DFT results

I-42d ZnSiAs2(101) on I-42d CuAlSe2(101), fit 2 by r2SCAN+rVV10 with HSE06 band edges (remark: this method missed its lab check) -> VBO (ZnSiAs$_{2}$ relative to CuAlSe$_{2}$) 1.03 eV, CBO (ZnSiAs$_{2}$ relative to CuAlSe$_{2}$) 0.41 eV
Cu$_{2}$CoScO$_{5}$ [P6$_{3}$mc] by r2SCAN+U -> formation enthalpy -1.65 eV atom⁻¹